First-principles data

Calculations on the (10-1) surface of Cs2HgI4 in P21/m (ending in Cs over I, from the bulk band edges) with r²SCAN+rVV10 yield a surface ionization energy of 5.34 eV.
With DFT (r2SCAN), we obtain for the (1 0 0) face of ScAlF6 in Fm-3m, no. 225 a surface ionization energy of 10.34 eV.
Calculations on the (0 1 0) face of dipotassium sodium citrate (C6H5K2NaO7) in P-1, no. 2 (outermost layer K, subsurface 2 O, from the bulk band edges) with hybrid DFT (HSE06) yield a surface ionization energy of 5.73 eV.
With DFT (r2SCAN), we obtain for the (1 0 0) face of Ba2Cu3VS6 in C2/c, no. 15 (outermost layer Ba, subsurface 3 S, from the bulk band edges) a surface ionization energy of 4.28 eV.